{"formula": "Au4In", "sg": "#187", "xc": "r²SCAN+rVV10", "cell volume (10 atoms) [Å³]": 182.8}
{"formula": "Al3Cd2", "sg": "#164", "xc": "rMS-RPBEl", "cell volume [Å³]": 106.8, "number of formula units Z": 1}
{"formula": "Cu2O2Sr", "sg": "#141", "xc": "PET-OMat-S (machine-learned potential)", "cell volume (Z = 4) [Å³]": 300.0}
{"formula": "Pd6S", "sg": "#14", "xc": "DFT-r2SCAN", "cell volume (28 atoms) [Å³]": 425.3, "volume per atom [Å³]": 15.19}
{"formula": "ordered Hf0.75Ti0.25O2", "sg": "#215", "xc": "DFT-PBEsol", "cell volume (12 atoms) [Å³]": 127.4}
{"formula": "ordered Zr0.5Ti0.5O2", "sg": "#5", "xc": "DFT-PBEsol", "cell volume (12 atoms) [Å³]": 153.2, "volume per atom [Å³]": 12.77}
{"formula": "K2Mo5TaTe6", "sg": "#6", "xc": "DFT-r2SCAN", "cell volume [Å³]": 388.5, "number of atoms in the cell": 14}
{"formula": "EuLaPd4Si4", "sg": "#123", "xc": "DFT-r2SCAN", "cell volume [Å³]": 180.5, "number of formula units Z": 1}
{"formula": "Nb2FeC", "sg": "P63/mmc", "xc": "DFT-r2SCAN", "cell volume [Å³]": 111.5, "number of atoms in the cell": 8}
{"formula": "MoO9V2Zn", "sg": "#85", "xc": "DFT-r2SCAN", "cell volume (Z = 2) [Å³]": 366.6}
{"formula": "BHN2Sr2", "sg": "#62", "xc": "DFT-r2SCAN", "cell volume [Å³]": 394.8, "number of atoms in the cell": 24}
{"formula": "CaO9Sr2Ta3", "sg": "#65", "xc": "DFT-PBE", "cell volume (30 atoms) [Å³]": 398.2}
{"formula": "Be3La2Ru2", "sg": "#164", "xc": "r²SCAN+rVV10", "cell volume [Å³]": 134.5, "number of atoms in the cell": 7, "volume per atom [Å³]": 19.22}
{"formula": "SnYZn", "sg": "#187", "xc": "DFT-r2SCAN", "cell volume [Å³]": 140.8, "number of formula units Z": 2}
{"formula": "CaCoLi2O4", "sg": "#121", "xc": "DFT-r2SCAN", "cell volume (16 atoms) [Å³]": 173.3}
{"formula": "Al4Ca", "sg": "#139", "xc": "DFT-r2SCAN", "cell volume [Å³]": 209.6, "number of atoms in the cell": 10}
{"formula": "CuLaTe2", "sg": "#113", "xc": "DFT-r2SCAN", "cell volume (8 atoms) [Å³]": 259.8, "volume per atom [Å³]": 32.47}
{"formula": "HNTh", "sg": "#216", "xc": "r²SCANh", "cell volume (Z = 4) [Å³]": 174.7}
{"formula": "Li3Si2", "sg": "#141", "xc": "DFT-r2SCAN", "cell volume (Z = 4) [Å³]": 317.2, "volume per atom [Å³]": 15.86}
{"formula": "Al5Nb3", "sg": "#42", "xc": "DFT-PBEsol", "cell volume (Z = 4) [Å³]": 527.0}
{"formula": "cubic tin telluride", "xc": "DFT (LDA)", "cell volume (Z = 4) [Å³]": 244.0}
{"formula": "NbF (niobium monofluoride)", "sg": "#14", "xc": "DFT-r2SCAN", "cell volume [Å³]": 1493, "number of atoms in the cell": 80}
{"formula": "bcc tantalum", "xc": "DFT-r2SCAN", "cell volume [Å³]": 36.17, "number of atoms in the cell": 2}
{"formula": "Rh3Y4", "sg": "#220", "xc": "DFT-r2SCAN", "cell volume [Å³]": 629.2, "number of atoms in the cell": 28, "volume per atom [Å³]": 22.47}